Computed values

We ran r²SCAN+rVV10 on Ba<sub>2</sub>PdCuBi<sub>2</sub> [P-6m2] and found that its lightness (L*) is 71, its CIELAB a* is -9, its CIELAB b* (+ yellow, − blue) is 12 and its chroma in the CIE L*a*b* colour space is 15. When 3R-MoSeS [R3m] is calculated with r²SCAN+rVV10, the orientation-averaged linear expansion coefficient α(300 K) is 7.7 ppm/K, the average linear thermal expansion coefficient between 300 and 1000 K is 8.2 ppm/K, the α<sub>L</sub> (full QHA, 300 K) is 8.1 ppm/K, the thermodynamic Gruneisen parameter (300 K) is 0.46, the thermal pressure coefficient at 300 K is 0.87 MPa/K and the zero-point volume expansion is 0.35 % of volume. When HgSbSe<sub>2</sub>I [C2/m] is calculated with HSE, the volume is 31.7 A^3/atom. When CaV2Ir2 [I4/mmm] is calculated with r²SCAN, the electric field gradient V<sub>zz</sub> at Ca is 1.21 ×10²¹ V/m², the EFG asymmetry parameter η at the Ca site is 0.00, the magnitude of the Ca quadrupole coupling constant is 1.19 MHz, the highest Ca NQR frequency is 0.255 MHz, the electric field gradient V<sub>zz</sub> at V is 2.92 ×10²¹ V/m² and the EFG asymmetry parameter η at the V site is 0.00.